Computed values

1. tetragonal ZrSiTe (No. 129): r2SCAN+rVV10 largest principal value of the plasma frequency tensor 4.07 eV, difference between the maximum and minimum plasma frequencies 2.70 eV
2. VSn2S3Se3 (Cm), sheet, 2 layers: PBE+D3(BJ) energy of cleavage 0.40 J m-2
3. orthorhombic CaCu2O3 (No. 65): r²SCAN density 5.03 g/cm^3, ΔE vs. competing phases 38 meV atom⁻¹, atomisation energy per atom 4.63 eV atom⁻¹
4. rhombohedral Cs2Ac3SbPo4 (No. 166): r2SCAN+rVV10 density 6.87 g/cm^3, ΔE vs. competing phases 5 meV atom⁻¹, atomisation energy per atom 4.08 eV atom⁻¹
5. Heusler Co2MnSb (No. 225), double counting: fixed, kelvin: 600: PBEsol+DMFT at 600 K with a fixed double counting, paramagnetic DMFT bandgap Eg in the PM phase 0.0 eV, max. long-lived local moment mz (DMFT, PM phase) 3.6 μ_B, largest instantaneous local magnetic moment along one axis from DMFT 3.74 μ_B
6. YGaAl2O6 (R32), R3 order with 75% unlike pairs: MACE-MPA-0 (machine-learned potential) formation enthalpy -2.91 eV atom⁻¹
7. tetragonal ordered Zr0.5Ti1.5As (No. 107): PBEsol formation enthalpy -0.98 eV atom⁻¹
8. trigonal ZnSiN2 (No. 156): PBE+D3(BJ) softest optical mode frequency at q = 0 (negative if unstable) 158.2 cm-1
9. cubic Ba2ZnWO6 (No. 225): r²SCAN formation enthalpy -2.71 eV atom⁻¹
10. Ruddlesden-Popper Ba2SnO4, P = 4.5 GPa: PET-MAD-S 1.6 (machine-learned potential) κl,avg (300 K) 8.050 W/(m K), phonon thermal conductivity perpendicular to the c-axis at 300 K 8.840 W/(m K), lattice thermal conductivity κL along c at 300 K 6.469 W/(m K), orientation-averaged phonon thermal conductivity at 300 K for isotopically pure material 8.116 W/(m K)
11. ThCr2Si2-type SrCo2P2: r²SCAN density 5.39 g/cm^3, ΔE vs. competing phases -72 meV atom⁻¹, atomisation energy per atom 4.45 eV atom⁻¹, N(EF) 0.47 per eV per atom
12. tetragonal Li2CAs2 (No. 139): WC (remark: doubtful) average electron effective mass 0.23 m_0